[PBEsol+DMFT at 600 K] Ti4SiN3 (P6_3/mmc): spectral weight on magnetic ions normalised to the total at the poorer edge of the DMFT energy gap, assigned 0 if there is no gap or a broad band sets it = 0.00 %
[r²SCAN] ordered Ba0.5Sr0.5Pd (Pmc2_1): closest Pd–Pd contact distance = 2.81 Å, closest Sr–Pd contact distance = 3.20 Å, closest Ba–Pd contact distance = 3.26 Å
[rVV10] PtHfSSe3 (P3m1), ε_biax = +3% in the (0001) plane: lowest optical-branch frequency at the BZ center (negative for an imaginary mode) = 24.24 cm-1
[r²SCAN] Ga5Pt3La (Pnma): ΔHf = -0.88 eV/atom
[r2SCAN with spin–orbit coupling] Pt2Co (Pnma): Co orbital moment for magnetization along the c axis = 0.068 Bohr magnetons, μ_orb of Co (spins ∥ a) = 0.056 Bohr magnetons
[r2SCAN+U+rVV10] Ag2Cu(SeO3)2 (C2/m): ΔHf = -0.67 eV/atom
[r²SCAN] ZnCaFr2I6 (P-3m1) (remark: doubtful): me* = 0.56 mₑ
[mBEEF] LaK2CsI6 (R3): atomic volume = 54.1 Å^3/atom
[HSE06] C9H9N3O2S2 (P-1): calculated minimum direct band gap = 4.36 eV, calculated E_gap with SO coupling = 4.30 eV
[r²SCAN] Pt2Rh4Mg2B (I4/mmm): R(450 nm) = 59 %, R(550 nm) = 59 %, R(633 nm) = 64 %, R(650 nm) = 65 %
[r2SCAN+rVV10 and r2SCAN] CsNdS2 (R-3m): conduction-band Fröhlich electron–phonon coupling constant = 2.00, electron polaron binding energy = 67 meV, m*_pol (electron) = 0.76 mₑ, hole polaron coupling constant (Froehlich alpha) = 2.60, hole-polaron binding energy Eb = 87 meV, hole polaron effective mass = 1.6 mₑ
[r²SCAN] Ti5Se8 (C2/m): mean Bader effective charge QB of Ti = 1.60 e, mean Bader effective charge QB of Se = -1.00 e
[r²SCAN] Pd5RuSc6 (Cmmm): ρλ along the worst axis = 10.8 ×10⁻¹⁶ Ω m²
[r2SCAN+rVV10] WN(0001) on rhombohedral Ga2O3(0001): minimum atom–atom distance between film and substrate = 2.31 Å, potential step due to the interface dipole = 2.05 eV
[HSE06 with spin–orbit coupling] Na4SiO4 (P-1), free carriers (electrons): thermopower at 600 K for a doping level of 1e+18 cm⁻³ = -488 μV/K, thermopower at 600 K for a doping level of 1e+19 cm⁻³ = -292 μV/K, thermopower at 600 K for a doping level of 1e+20 cm⁻³ = -120 μV/K
[r2SCAN+rVV10] Cu2TeCl (P4mm): compression modulus = 25 GPa
[vdW-DF3-opt1] Al2Ag3TlF10 (Pmm2) (remark: doubtful): directional harmonic mean hole mass ⟨1/mh*⟩⁻¹ = 2.564 mₑ
[r²SCAN] RuCoLa3 (P2_1/m) (remark: metallic, and in good metals electrons carry most of the heat): bulk modulus divided by modulus of rigidity = 3.80, longitudinal wave velocity = 3.00 km s⁻¹, sound velocity vT (shear mode) = 1.32 km s⁻¹, Debye sound velocity vD = 1.49 km s⁻¹, Debye temperature = 151 K, minimum lattice thermal conductivity κ_min = 0.36 W/m-K
[r²SCAN] Sn2OF5 (C2/m), (100) surface, ending in F over F and F: surface energy γ = 0.39 J m⁻²
[a dielectric-dependent hybrid with spin–orbit coupling] KNb0.25Sb0.75O3/YInO3 on YInO3(001) (remark: this method failed a lab check: barrier for electrons): CBM of YInO3 relative to KNb0.25Sb0.75O3 = 2.380 eV
[BEEF-vdW] Sb3AsS2Se4 (Cm): atomic volume = 29.2 Å^3/atom
[r2SCAN+rVV10] TmMg(100) on ZnAl2O4(100): minimum atom–atom distance between film and substrate = 2.09 Å, potential step due to the interface dipole = -1.56 eV
[r2SCAN+rVV10] Ag2GeTe2S (Cmc21), (100) surface: surface ionization potential = 5.16 eV
[HSE06] CsSrVI6 (C2): maximum absolute site-projected moment within V spheres = 1.99 Bohr magnetons
[PBEsol] Al2Bi2BaO7 (R32), -2% uniaxial strain parallel to [0001]: calculated direct band gap = 3.295 eV
[r²SCAN] In3PtRh2La3 (P-62m): D(EF) with spin-orbit interaction = 0.57 per eV per atom
[r²SCAN] Pd2La2O7 (Fd-3m): occupation n_2p per O atom = 4.8, mean energy of the filled oxygen 2p states measured from the valence band edge = -2.58 eV
[r²SCAN] SrHfO3 (Pnma): compression modulus = 167 GPa
[r²SCAN] SnIrTiLi (F-43m), using the LiHfIrSn cell parameters: lowest optical-branch frequency at the BZ center (negative for an imaginary mode) = 141.2 cm-1, mean high-frequency relative permittivity = 18.69, long-wavelength index of refraction (isotropic average) = 4.323, optical anisotropy Δn (ne − no) = 0.000
[r2SCAN+rVV10] 1T-PtS2 (P-3m1), at 600 K: frequency ω at which the normalized cumulative κL reaches 50% = 90 cm-1, frequency ω at which the normalized cumulative κL reaches 90% = 141 cm-1
[r²SCAN] Cu2HfIn (Fm-3m), (100) surface, ending in half a plane of Cu over HfIn: mean in-plane tensile surface stress = 1.7 N/m
[r²SCAN] NbCaO2N (P2_1/c): ΔE_hull = 62 meV atom⁻¹, E_coh per atom = 6.28 eV/atom, ρ = 4.86 g/cc